Calculated properties

fcc molybdenum by GGA-PBE → unit cell volume 64.04 Å³, number of atoms in the cell 4
Au7Pd3Sn2Bi3 (P3m1) by GGA-PBE → unit cell volume 339.2 Å³, number of formula units Z 1, volume per atom 22.62 Å³
Mo2Ni3Pt3 (Immm, #71) by r²SCAN → unit cell volume (Z = 2) 217.4 Å³, volume per atom 13.59 Å³
Ba2Cu2HfSeS4 (C2/m, #12) by MACE-MPA-0 (machine-learned potential) → unit cell volume 475.3 Å³, number of atoms in the cell 20, volume per atom 23.76 Å³